DFT results

compound  symmetry  theory  calculated E<sub>gap</sub> with SO coupling [eV]  experimental value
La<sub>2</sub>NiPt  #11  r2SCAN  0.00  -
Ge<sub>4</sub>Pt<sub>3</sub>RhSr<sub>2</sub>  #115  r2SCAN  0.00  -
A15 Nb<sub>3</sub>Pb  -  r2SCAN  0.00  band gap 0 eV (A15, a metal, no gap)
Na4TlRh3O8  R-3m  HSE06  2.94  -
Pd<sub>12</sub>ScSn<sub>3</sub>  #123  r2SCAN  0.00  -